DFT results

Task: estimate the PBEsol+DMFT result for Ge1 N1 Ti2 (P6_3/mmc).
Answer: Sommerfeld coefficient γ 5.768 mJ/(mol K²)

Q: What does PBEsol+DMFT give for N3 Ti2 Y1 (P-3m1) (on the lattice of YHf2N3)?
A: The Sommerfeld coefficient γ is 7.638 mJ/(mol K²).

Q: What does PBEsol+DMFT give for Pt1 S2 Se2 V1 (Pm) (on the lattice of TaPtS2Se2)?
A: The Sommerfeld coefficient γ is 27.588 mJ/(mol K²).

Task: estimate the PBEsol+DMFT result for Sn1 Ti2 Zn2 (Cmmm).
Answer: Sommerfeld coefficient γ 12.490 mJ/(mol K²)

Task: estimate the PBEsol+DMFT result for Al1 N1 Ni1 Sc1 (P4/nmm).
Answer: Sommerfeld coefficient γ 3.676 mJ/(mol K²)

Q: What does PBEsol+DMFT give for the (11-20) surface of LaRuCo2 (R3m) (6.2 Å film)?
A: The Sommerfeld coefficient γ is 95.32 mJ/(mol K²).

Q: What does PBEsol+DMFT give for Mo2 Pt1 S8 W1 (P-6m2)?
A: The Sommerfeld coefficient γ is 8.26 mJ/(mol K²).

Task: estimate the PBEsol+DMFT result for Cr1 Ir1 Ru5 Ti1 (Amm2) (at 4 GPa).
Answer: Sommerfeld coefficient γ 21.888 mJ/(mol K²)

Q: What does PBEsol+DMFT give for HfZr2Ti2N5 (Immm)?
A: The Sommerfeld coefficient γ is 10.42 mJ/(mol K²).

Q: What does PBEsol+DMFT give for Nb1 Ru1 Ta2 (P4/mmm) (-0.75% biaxial strain in the (100) plane)?
A: The Sommerfeld coefficient γ is 5.188 mJ/(mol K²).

Q: What does PBEsol+DMFT give for Co7 Fe1 (Fm-3m) (-2% biaxial strain in the (001) plane)?
A: The Sommerfeld coefficient γ is 94.80 mJ/(mol K²).

Task: estimate the PBEsol+DMFT result for the (100) surface of Ni4 Zn1 (I4/m) (8.3 Å film).
Answer: Sommerfeld coefficient γ 81.00 mJ/(mol K²)

Task: estimate the PBEsol+DMFT result for Si6 V1 W2 (I4/mmm).
Answer: Sommerfeld coefficient γ 5.553 mJ/(mol K²)

Task: estimate the PBEsol+DMFT result for Pt1 Se6 Ti1 Zr1 (P3m1).
Answer: Sommerfeld coefficient γ 2.655 mJ/(mol K²)

Q: What does PBEsol+DMFT give for Ag1 Fe1 Sc2 (P4/mmm)?
A: The Sommerfeld coefficient γ is 6.020 mJ/(mol K²).

Task: estimate the PBEsol+DMFT result for Re3 S4 Te4 Ti1 (R3m).
Answer: Sommerfeld coefficient γ 16.46 mJ/(mol K²)

Task: estimate the PBEsol+DMFT result for a 2D slab of Bi1 Pd5 Se2 (I4/mmm) (3 layers).
Answer: Sommerfeld coefficient γ 10.048 mJ/(mol K²)

Task: estimate the PBEsol+DMFT result for Au4 Cu3 Ru1 (Pmmm).
Answer: Sommerfeld coefficient γ 10.016 mJ/(mol K²)

Task: estimate the PBEsol+DMFT result for Mo2 P3 (P-6m2).
Answer: Sommerfeld coefficient γ 2.845 mJ/(mol K²)

Q: What does PBEsol+DMFT give for Ru5Rh3 (Im-3m) (on the lattice of Ru5Co3)?
A: The Sommerfeld coefficient γ is 61.440 mJ/(mol K²).

Q: What does PBEsol+DMFT give for Z phase (TaCrN) (-0.75% biaxial strain in the (001) plane)?
A: The Sommerfeld coefficient γ is 2.517 mJ/(mol K²).

Task: estimate the PBEsol+DMFT result for Ir10 Ta1 V1 (C2/m).
Answer: Sommerfeld coefficient γ 19.13 mJ/(mol K²)

Q: What does PBEsol+DMFT give for a slab model of the (100) surface of Ni5 Rh4 (about 8 Å thick ({110} on the underlying cubic axes), with Pt for the outermost Ni)?
A: The Sommerfeld coefficient γ is 86.895 mJ/(mol K²).

Task: estimate the PBEsol+DMFT result for Fe1 Nb3 Ta2 (Cm).
Answer: Sommerfeld coefficient γ 13.212 mJ/(mol K²)